Calculated properties

[SevenNet-0 (machine-learned potential)] Al4 As5 B2 Sb1 [P3m1]: unit-cell volume = 250.6 Å³, number of atoms in the cell = 12
[r2SCAN+D4] Sc4Se3SCl4 [P21/m]: unit-cell volume (Z = 2) = 589.0 Å³, volume per atom = 24.54 Å³
[r²SCAN] Al2 Sr1 Zn2 [Fmmm]: unit-cell volume (Z = 4) = 407.0 Å³
[r²SCAN] MgZr [P-6m2]: unit-cell volume (Z = 1) = 44.41 Å³, volume per atom = 22.20 Å³
[r²SCAN] As1 Na2 S3 [C2/m]: unit-cell volume (24 atoms) = 574.3 Å³
[revTPSS] Fe3 Si1 [Pm-3n]: unit-cell volume (Z = 2) = 88.32 Å³
[r²SCAN] huntite (CaMg3(CO3)4): unit-cell volume (hexagonal axes, 60 atoms) = 608.4 Å³
[r²SCAN] Al2 Be1 P4 Sn1 [I-4]: unit-cell volume (16 atoms) = 324.2 Å³